With r2SCAN+rVV10, we obtain for GeS (100) [Pnma] covered by CoF2 (101) [P42/mnm] an interfacial work of separation of 0.337 J m-2, a closest atomic contact across the interface of 2.81 Å and an interface dipole Δ of 0.114 eV.
With r2SCAN+rVV10, we obtain for MgSc2S4 (100) [Fd-3m] covered by WO3 (001) [P4/nmm] an interfacial work of separation of 1.29 J m-2, a closest atomic contact across the interface of 2.02 Å and an interface dipole Δ of -1.28 eV.
With r2SCAN+rVV10, we obtain for AlInAs2 (112) [P-4m2] [zincblende (110)] covered by AgInSe2 (110) [I-42d], coincidence cell 2 an interfacial work of separation of 1.24 J m-2, a minimum atom–atom separation across the interface of 2.41 Å and an interface dipole Δ of 0.15 eV.
With r2SCAN+rVV10, we obtain for Ru (0001)/GeO2 (101) (rutile type) (remark: this method failed a lab check: a work of adhesion's change between two substrates) an interfacial work of separation of 2.07 J m-2, a Wad (capped at 2γ_metal) of 2.07 J m-2 and an equilibrium wetting angle θeq of 111 °.
With r2SCAN+rVV10, we obtain for DyCl3 (001) [Cmcm] covered by BiOCl (001) [P4/nmm] an interfacial work of separation of 0.153 J m-2, a closest atomic contact across the interface of 3.38 Å and an interface dipole Δ of 0.126 eV.
Calculations on InS (010) [Pnnm] covered by TiW (111) [Fd-3m] [bcc (111)] with r2SCAN+rVV10 (remark: this method failed a lab check: work of separation) yield an interfacial work of separation of 3.40 J m-2.
With r2SCAN+rVV10, we obtain for the Nb3SBr7 homobilayer a work of adhesion of 0.255 J m-2, a shear stiffness per unit area of 13.8 GPa/nm and a vertical distance between the layers' facing surface atoms of 2.940 Å.
Calculations on Ni (001)/rhombohedral perovskite-structured LaAlO3 (10−10) with r2SCAN+rVV10 (remark: this method failed a lab check: a work of adhesion's change between two substrates) yield an interfacial work of separation of 1.46 J m-2, a Wad (capped at 2γ_metal) of 1.46 J m-2 and an equilibrium wetting angle θeq of 120 °.